r2SCAN+rVV10 gives orthorhombic NbNiSe5 (Cmcm) a colour parameter L* of 74, an a* of -1, a CIELAB yellow-blue coordinate b* of 12 and a C* (CIELAB color) of 12.

r2SCAN meta-GGA gives tetragonal Pt9InGa2 (P4/mmm) a colour parameter L* of 84, an a* of -2, a CIELAB yellow-blue coordinate b* of -1 and a C* (CIELAB color) of 3.

r2SCAN meta-GGA gives orthorhombic LaRh3BP (Cmcm) a colour parameter L* of 74, an a* of 0.00, a CIELAB yellow-blue coordinate b* of 2 and a C* (CIELAB color) of 3.

r2SCAN meta-GGA predicts that tetragonal Y3Ir2Au (P4/mmm) has a colour parameter L* of 74, an a* of 8, a CIELAB yellow-blue coordinate b* of 16 and a C* (CIELAB color) of 18.

r2SCAN meta-GGA predicts that ZrRhIrZn (F-43m) has a colour parameter L* of 75, an a* of -4, a CIELAB yellow-blue coordinate b* of 9 and a C* (CIELAB color) of 10.

r2SCAN meta-GGA gives cubic Mg6Pd16Si7 (Fm-3m) a colour parameter L* of 82, an a* of 1, a CIELAB yellow-blue coordinate b* of 10 and a C* (CIELAB color) of 10.

r2SCAN meta-GGA predicts that monoclinic Sr2CuP2 (C2/m) has a colour parameter L* of 67, an a* of -1, a CIELAB yellow-blue coordinate b* of 1 and a C* (CIELAB color) of 1.

r2SCAN meta-GGA predicts that tetragonal HfGa2Al3 (P-4m2) has a colour parameter L* of 82, an a* of 0.00, a CIELAB yellow-blue coordinate b* of 4 and a C* (CIELAB color) of 4.

r2SCAN meta-GGA predicts that tetragonal Rh5SnP (P4/mmm) has a colour parameter L* of 81, an a* of -4, a CIELAB yellow-blue coordinate b* of -2 and a C* (CIELAB color) of 4.

r2SCAN meta-GGA predicts that orthorhombic Ni2B (Fddd) has a colour parameter L* of 80, an a* of -1, a CIELAB yellow-blue coordinate b* of 5 and a C* (CIELAB color) of 5.

r2SCAN meta-GGA gives tetragonal ScMgCu4Al2 (P4/mmm) a colour parameter L* of 84, an a* of -2, a CIELAB yellow-blue coordinate b* of 9 and a C* (CIELAB color) of 9.

r2SCAN meta-GGA gives orthorhombic Sc2RhPdGa4 (Amm2) a colour parameter L* of 75, an a* of 5, a CIELAB yellow-blue coordinate b* of 1 and a C* (CIELAB color) of 5.

r2SCAN meta-GGA gives tetragonal La2Pt3AgGa4 (P-4m2) a colour parameter L* of 79, an a* of 3, a CIELAB yellow-blue coordinate b* of 5 and a C* (CIELAB color) of 5.

r2SCAN meta-GGA predicts that Ta2Nb5Sn (I4/mmm) has a colour parameter L* of 79, an a* of 5, a CIELAB yellow-blue coordinate b* of 5 and a C* (CIELAB color) of 7.

r2SCAN meta-GGA gives monoclinic Sr3CaRh (C2/m) a colour parameter L* of 75, an a* of 5, a CIELAB yellow-blue coordinate b* of -1 and a C* (CIELAB color) of 6.

r2SCAN meta-GGA predicts that hexagonal Ba2Ca3Al5Sn (P-6m2) has a colour parameter L* of 78, an a* of -3, a CIELAB yellow-blue coordinate b* of 3 and a C* (CIELAB color) of 4.

r2SCAN meta-GGA predicts that orthorhombic Sc2PdGa3 (Fmmm) has a colour parameter L* of 76, an a* of 4, a CIELAB yellow-blue coordinate b* of 5 and a C* (CIELAB color) of 6.

r2SCAN+rVV10 gives orthorhombic La4P3Cl (Cmmm) a colour parameter L* of 56, an a* of -4, a CIELAB yellow-blue coordinate b* of -4 and a C* (CIELAB color) of 6.

r2SCAN meta-GGA gives ZrPd5As (P4/mmm) a colour parameter L* of 81, an a* of -1, a CIELAB yellow-blue coordinate b* of 6 and a C* (CIELAB color) of 6.

r2SCAN meta-GGA gives orthorhombic AuIn (Pnma) a colour parameter L* of 91, an a* of 0.00, a CIELAB yellow-blue coordinate b* of 0.00 and a C* (CIELAB color) of 0.00.

r2SCAN meta-GGA gives τ7-Fe2Al3Si3 a colour parameter L* of 75, an a* of -1, a CIELAB yellow-blue coordinate b* of -2 and a C* (CIELAB color) of 2.

r2SCAN meta-GGA predicts that Mg2Zn4Ga5 (Immm) has a colour parameter L* of 93, an a* of 1, a CIELAB yellow-blue coordinate b* of -1 and a C* (CIELAB color) of 1.

r2SCAN meta-GGA gives LaBi2O6 (P-31m) a colour parameter L* of 47, an a* of -3, a CIELAB yellow-blue coordinate b* of -5 and a C* (CIELAB color) of 6.

r2SCAN meta-GGA gives tetragonal MgPd7Se2 (I4/mmm) a colour parameter L* of 82, an a* of -1, a CIELAB yellow-blue coordinate b* of 6 and a C* (CIELAB color) of 6.